DFT results

Task: estimate the SCAN result for In5AlP3Sb3 (P3m1) (remark: doubtful: it includes the strain energy of another functional's geometry).
Answer: formation enthalpy -0.24 eV per atom

Task: estimate the DFT-r2SCAN result for La3CoGa (C2/m).
Answer: d_NN(La–Co) 2.34 Å, minimum Ga–Ga interatomic distance 2.59 Å and d_NN(La–Ga) 3.20 Å

Q: What does r2SCAN+rVV10 give for RbBiS2 (R-3m)?
A: The formation enthalpy is -0.93 eV per atom.

Task: estimate the DFT-r2SCAN result for La7Ir5 (C2/m).
Answer: average Bader volume per La atom 24.1 Å^3 and average Bader volume per Ir atom 33.3 Å^3

Task: estimate the r2SCAN+rVV10 with HSE06 band edges result for R-3c TeO3(01-12) on R-3c Al2O3(01-12).
Answer: VBM of TeO3 relative to Al2O3 -0.0728 eV and CBM of TeO3 relative to Al2O3 -5.12 eV

Task: estimate the r2SCAN with spin–orbit coupling result for alpha-tungsten(VI) oxide (P4/ncc) (remark: The undoped crystal's own electrons and holes change the coefficient by 10 μV/K or more up to 10¹⁸ per cm³ at 900 K, and the second set's often at heavier doping and lower temperature too. Those values hang on the gap, and on giving electrons and holes the same relaxation time. r2SCAN usually makes a gap too narrow. HSE06 gives these bands a gap of 2.33 eV).
Answer: intrinsic electrical conductivity in the a direction divided by the relaxation time at 900 K 0.0068 ×10¹⁸ per Ω m s and undoped electrical conductivity over relaxation time along the c axis at 900 K 0.00080 ×10¹⁸ per Ω m s

Task: estimate the DFT-PBEsol result for BaMgAg (I4/mmm).
Answer: elastic stiffness c33 28.32 GPa, elastic stiffness c44 14.27 GPa, directionally averaged bare plasma frequency 3.780 eV, ħω_p,ab 4.297 eV, bare c-axis plasma frequency ω_p,c 2.437 eV and directionally averaged resistivity–mean free path product 19.95 10⁻¹⁶ Ω m²

Q: What does MS0 give for Nb2ReZn (P4/mmm)?
A: The formation enthalpy is -0.11 eV per atom.

Task: estimate the r2SCAN+D3(BJ) result for Cd3Hg5O8 (P1) (under 6 GPa).
Answer: longest Cd bond length in the first coordination shell 2.400 Å and relative change in volume ΔV/V_0 -5.688 %

Task: estimate the PBEsol+DMFT at 600 K with a fixed double counting, paramagnetic result for ZrTiNi2H6 (Amm2).
Answer: DMFT bandgap E_g in the PM phase 0.0 eV, m*/m_DFT from DMFT 1.24, Sommerfeld coefficient γ per formula unit from DMFT 8.1 mJ/(mol K²), max. local √⟨m_z²⟩ (DMFT) 1.63 μB and largest persistent on-site moment along one axis in the paramagnetic DMFT solution 0.10 μB

Q: What does DFT-r2SCAN give for Mg2Ag9Zn (P4/mmm)?
A: The reflectance at a wavelength of 450 nm is 51 %, the reflectance at a wavelength of 550 nm is 89 %, the reflectance at a wavelength of 633 nm is 95 % and the reflectance at a wavelength of 650 nm is 95 %.

Q: What does DFT-r2SCAN give for Cr3N2 (R-3c)?
A: The chromium 3d occupation number per atom is 4.7, the E_F-referenced center of mass of the occupied Cr 3d partial DOS is -2.66 eV, the nitrogen 2p occupation number per atom is 4.2 and the E_F-referenced center of mass of the occupied N 2p partial DOS is -6.07 eV.

Q: What does r2SCAN+rVV10 give for the (110) face of sulvanite-type Cu3NbTe4?
A: The surface energy γ is 0.72 J m⁻².

Q: What does DFT-r2SCAN give for In2AlP3 (I-4m2) (evaluated at temperature T = 600 K)?
A: The lattice thermal conductivity (k_L) is 14 W m-1 K-1, the κ_L (isotopically pure) is 14 W m-1 K-1, the lattice thermal conductivity including grain-boundary scattering (100 nm grains) is 5.9 W m-1 K-1, the phonon thermal diffusivity D_ph is 8.5 mm²/s, the volumetric heat capacity at constant volume is 1.68 MJ/(m³ K) and the heat-capacity-weighted anharmonic phonon linewidth as a percentage of frequency is 1.2.

Q: What does r2SCAN+D4 give for GaTeI (P3m1)?
A: The energy of exfoliation is 13.2 meV Å⁻².

Q: What does r2SCAN+U+rVV10 give for InTi2I6 (C2)?
A: The hole effective mass at 21° from the c axis is 5.8 m₀, the hole effective mass along [010] is 6.1 m₀ and the effective hole mass along a direction tilted 21° from the normal to the b–c plane is 16 m₀.